First-principles data

Crystal, Symmetry, Method, V/N [Å3/atom]
In2Se, "Pn-3m, no. 224", DFT-PBEsol, 47.8
ScTiTaO6, "P42nm, no. 102", DFT-r2SCAN, 11.3
CaAg8Zn4, "I4/mmm, no. 139", DFT-r2SCAN, 17.4
Y3PtGa3Si2, "P-62m, no. 189", DFT-HSE06, 19.2